{"compound": "Sc2AuZn2", "space_group": "I4mm", "method": "r²SCAN", "spectral extent of optical hyperbolicity [eV]": 0.03, "average interband ε₂ between 800 and 2500 nm": 29}